PrMgGa3 (space group Cmcm, no. 63) | GGA-PBEsol | energy to promote an f electron to empty band states (Hubbard-I limit) 3.4 eV